First-principles data

Task: estimate the r²SCAN result for SrSiF6 [R-3m].
Answer: field gradient Vzz (Sr) 0.61 ×10²¹ V/m², field gradient's asymmetry (Sr) 0.00, quadrupole coupling size (Sr) 4.46 MHz, highest NQR line (Sr) 0.744 MHz, field gradient Vzz (Si) -0.27 ×10²¹ V/m² and field gradient's asymmetry (Si) 0.00

Q: What does r²SCAN give for the magnesium palladium phosphide MgPd3P [P21/c]?
A: The resistivity times mean free path along worst axis is 33.3 ×10⁻¹⁶ Ω m².